First-principles data

BaYAgTeSe₂ (space group Cmcm, No. 63), electron transport by HSE06 + spin-orbit coupling => S at carrier concentration 1e+18 cm⁻³ and T = 300 K -469 μV/K, S at carrier concentration 1e+19 cm⁻³ and T = 300 K -274 μV/K, S at carrier concentration 1e+20 cm⁻³ and T = 300 K -104 μV/K, S at carrier concentration 1e+21 cm⁻³ and T = 300 K -25 μV/K
Ba₂NiRh (space group R3m, No. 160) by r²SCAN+rVV10 => color coordinate L* 72, a* -2, b* -3, colour coordinate C* (CIELAB) 3
Ca3Au2Zn2As4 (space group P-3m1) by r2SCAN => ε_1 at 633 nm 17, imaginary permittivity ε″ at 633 nm 4.3
Sr₃STe₂ (space group P3̄m1, No. 164) by r2SCAN => electron band mass 0.38 m0
Sc₂TiAl (space group Fm3̄m, No. 225) by PET-OMat-S (machine-learned potential) => bulk modulus K 72 GPa
vanadium dioxyfluoride (VO₂F) (space group Cc, No. 9) by r2SCAN => hole–LO-phonon Fröhlich coupling α_h 3.90, polaron binding energy for holes 331 meV, polaron effective mass m_p* (holes) 8.4 m0, average LO phonon energy 79 meV
Ba₃Ga₂Al₃ (space group P6₃/mmc, No. 194) by r2SCAN => G 25 GPa, Young's modulus of elasticity 61 GPa
Na₃LiPa₂S₆ (space group C2/m, No. 12) by r2SCAN => calculated E_g^dir 0.82 eV, calculated E_g^SOC 0.62 eV